Simulation summary

Yb-Co-Sn compound Yb3CoSn6 (space group Cmcm, No. 63) by r2SCAN -> mean Bader basin volume (Yb) 17.6 Å³, mean Bader basin volume (Co) 16.2 Å³, mean Bader basin volume (Sn) 28.9 Å³
Mg-Pd-Zn compound MgPd2Zn2 (space group P4/mbm, No. 127) by r2SCAN -> mean Bader basin volume (Mg) 6.5 Å³, mean Bader basin volume (Pd) 21.7 Å³, mean Bader basin volume (Zn) 13.2 Å³
La-Au-In-Sn compound La2Au4InSn3 (space group P-4m2, No. 115) by r2SCAN -> mean Bader basin volume (La) 24.4 Å³, mean Bader basin volume (Au) 26.3 Å³, mean Bader basin volume (In) 21.4 Å³, mean Bader basin volume (Sn) 22.5 Å³
OsI2F6 (space group P-1, No. 2) by r²SCAN+rVV10 -> mean Bader basin volume (Os) 10.4 Å³, mean Bader basin volume (I) 35.0 Å³, mean Bader basin volume (F) 15.1 Å³